Simulation summary

RbGeI3 [Pna21] by r2SCAN+rVV10 -> cell volume V 813.0 Å³, number of atoms in the cell 20
Mo4Rh8Co3Ni [Cm] by MACE-MPA-0 (machine-learned potential) -> cell volume V (32 atoms) 435.3 Å³
Al<sub>3</sub>Zr<sub>5</sub> [I4/mcm] by r2SCAN -> cell volume V (Z = 4) 659.9 Å³
Cr<sub>3</sub>Sc<sub>2</sub>Ge<sub>4</sub> [Pnma] by PBEsol -> cell volume V (36 atoms) 526.3 Å³, volume per atom 14.62 Å³
CSi<sub>7</sub> [Cm] by PET-OMat-S (machine-learned potential) -> cell volume V 279.8 Å³, number of formula units Z 2, volume per atom 17.49 Å³
lutetium gold telluride LuAuTe2 [#166] by r2SCAN -> cell volume V (hexagonal axes) 426.8 Å³, number of atoms in the cell 12, volume per atom 35.56 Å³
CdInTlGeSe<sub>4</sub> [I222] by rev-vdW-DF2 -> cell volume V (16 atoms) 442.1 Å³
Ga<sub>4</sub>YLaCa<sub>2</sub>Si<sub>2</sub>Ge<sub>2</sub> [C2/m] by HSE06 -> cell volume V (Z = 2) 534.5 Å³
MoNbTaP<sub>3</sub> [P3m1] by PET-OMat-S (machine-learned potential) -> cell volume V (Z = 1) 93.09 Å³, volume per atom 15.51 Å³
AgCo [R-3m] by MACE-MPA-0 (machine-learned potential) -> cell volume V (hexagonal axes, 6 atoms) 87.85 Å³
Sn<sub>5</sub>Sb<sub>2</sub> [R-3m] by rev-vdW-DF2 -> cell volume V (hexagonal axes, 21 atoms) 593.2 Å³
W2MoS9 [P-3m1] by r2SCAN -> cell volume V (12 atoms) 304.1 Å³, volume per atom 25.34 Å³
Sb<sub>2</sub>OF<sub>4</sub> [Cm] by r2SCAN+D3 -> cell volume V 229.7 Å³, number of formula units Z 2
CuFeO [P4/nmm] by PBEsol (remark: not the ground state) -> cell volume V (Z = 2) 61.45 Å³
CuLa<sub>3</sub>GeSe<sub>7</sub> [P6<sub>3</sub>] by PBEsol -> cell volume V (24 atoms) 595.3 Å³
PbSi<sub>3</sub> [P-4m2] by PBEsol -> cell volume V (4 atoms) 96.55 Å³
Bi<sub>2</sub>PdLa [P4/nmm] by PBEsol -> cell volume V 210.9 Å³, number of atoms in the cell 8
ScNi4Cu [P-6m2] by r2SCAN -> cell volume V 76.02 Å³, number of formula units Z 1
GeSi<sub>3</sub>O<sub>8</sub> [R3m] by rigid-ion Morse (force field) -> cell volume V (hexagonal axes) 645.8 Å³, number of atoms in the cell 36
orthorhombic Ruddlesden–Popper Ni<sub>3</sub>La<sub>4</sub>O<sub>10</sub> [Cmce] by r2SCAN -> cell volume V (68 atoms) 828.2 Å³
Al<sub>2</sub>In<sub>3</sub>P<sub>2</sub>As<sub>3</sub> [R3m] by HSE06 -> cell volume V (hexagonal axes) 751.9 Å³, number of formula units Z 3
Na3Ba2NbN4 [C2/c] by r2SCANh -> cell volume V 704.4 Å³, number of atoms in the cell 40
AgPS3 [C2/m] by PBEsol -> cell volume V (Z = 4) 415.4 Å³
tetragonal CoSe [P4/nmm] by r2SCAN -> cell volume V 77.36 Å³, number of atoms in the cell 4